crystal; space group; theory; result
SrNi2Cd; R-3m; TM; "cell volume V (hexagonal axes) 252.2 Å³; number of formula units Z 3"
Zr2MoTc3; R-3m; PBEsol; "cell volume V (hexagonal axes) 304.7 Å³; number of atoms in the cell 18"
HfTi5Ga4; P4/m; r²SCAN; "cell volume V 167.1 Å³; number of formula units Z 1; volume per atom 16.71 Å³"
Xe; Fm-3m; LDA; cell volume V (4 atoms) 197.2 Å³
CsPaF6; Cmme; r²SCAN; "cell volume V 632.6 Å³; number of atoms in the cell 32; volume per atom 19.77 Å³"
wurtzite SnC; -; r²SCAN; "cell volume V 64.20 Å³; number of formula units Z 2; volume per atom 16.05 Å³"
Li2CrReO6; R3; r2SCAN+U; cell volume V (hexagonal axes, 30 atoms) 288.0 Å³
Hf3TiRh4As4; P-43m; r2SCAN+rVV10; "cell volume V 214.0 Å³; number of formula units Z 1"